First-principles data

PW91 gives Pt2IrAg [C2/m] a volume of the conventional unit cell (Z = 2) of 126.3 Å³.

EAM (force field) predicts that bcc sodium has a volume of the unit cell (2 atoms) of 78.99 Å³.

SevenNet-0 (machine-learned potential) predicts that Ti3Zn2Ga [P4/mmm] has a volume of the conventional unit cell of 92.78 Å³, a number of formula units Z of 1 and a volume per atom of 15.46 Å³.

DFT-PBE predicts that VRh2Al2 [P4mm] has a cell volume V of 271.2 Å³, a number of atoms in the cell of 20 and a volume per atom of 13.56 Å³.

DFT (r2SCAN) predicts that alpha-terbium disilicate has a conventional cell volume (Z = 4) of 529.8 Å³.

MACE-MPA-0 (machine-learned potential) predicts that ZnVO2S [P4/mmm] has a volume of the unit cell of 73.76 Å³ and a number of formula units Z of 1.

r²SCAN+rVV10 gives Mn5TeCl9 [P-3m1] a cell volume V of 693.6 Å³ and a number of atoms in the cell of 30.

DFT (r2SCAN) predicts that NaTi2Ge2NOF18 [P-1] has a volume of the conventional unit cell of 694.0 Å³ and a number of atoms in the cell of 50.

vdW-DF-cx predicts that HfTa2WC4 [Cm] has a volume of the unit cell (16 atoms) of 177.9 Å³.

PET-OMAD-S (machine-learned potential) predicts that σ-Ta2Al [P42/mnm] has a unit cell volume of 501.1 Å³ and a number of atoms in the cell of 30.

PET-OMat-S (machine-learned potential) gives Sc2Sb [P4/nmm] a volume of the conventional unit cell of 140.5 Å³ and a number of formula units Z of 2.

RPBE predicts that SrMgBr4 [P4/mmm] has a unit cell volume of 191.7 Å³ and a number of atoms in the cell of 6.

DFT-PBE gives Ba2SbNbO6 [P4/mmm] a volume of the conventional unit cell of 158.3 Å³ and a number of atoms in the cell of 10.

PET-OMat-S (machine-learned potential) predicts that ScCuSnS3 [Ama2] has a volume of the unit cell (Z = 4) of 482.8 Å³ and a volume per atom of 20.12 Å³.

PBEsol+D3 gives Ba4O3F2 [C2/m] a volume of the conventional unit cell of 401.7 Å³, a number of atoms in the cell of 18 and a volume per atom of 22.32 Å³.

r²SCAN+rVV10 predicts that Sb2SiO5 [C2/c] has a volume of the conventional unit cell of 438.1 Å³, a number of formula units Z of 4 and a volume per atom of 13.69 Å³.